| Compound | Symmetry | Case | Theory | Remark | Result |
|---|---|---|---|---|---|
| Sn2GeSe3 | Immm, no. 71 | - | r2SCAN+rVV10 | - | modulus of elasticity in shear 34.8 GPa; Young's modulus 87.0 GPa; Poisson's coefficient ν 0.25; mass density 6.02 g/cm³; modulus of hydrostatic compression 58.2 GPa; universal anisotropy factor AU 2.3 |
| TiMnFeSn | F-43m | 119Sn Mössbauer spectrum | DFT-r2SCAN | - | isomer shift (IS) at the Sn site relative to CaSnO3 or SnO2 1.29 mm/s; Mössbauer quadrupole splitting of tin 0.00 mm/s |
| crystalline W3MoN4 electrode on a-Al2O3, with 4.5 O/nm² at the interface | - | - | r2SCAN with HSE06 band edges | a learned potential made the glass; doubtful | ΦBp 3.102 eV |
| Ti4CuZnC2 | P-6m2, no. 187 | - | DFT-r2SCAN | - | mean imaginary part of the interband dielectric function from 800 to 2500 nm 41 |
| MoPd2Au2 | P-3m1, no. 164 | - | DFT-r2SCAN | - | atomic volume 16.1 Å³/atom |
| Nb3Al2C (110)/tetragonal BaTiO3 (110) | - | - | r2SCAN+rVV10 | - | shortest interfacial contact distance 1.77 Å; interface dipole barrier 0.447 eV |
| Fe4CoPt3 | I4/mmm, no. 139 | - | DFT-r2SCAN | - | magnetization 1.68 T; spin polarization P at the Fermi energy -71 % |
| Mn6Ga2Ge | C2/m | - | DFT-r2SCAN | - | incompressibility 80 GPa |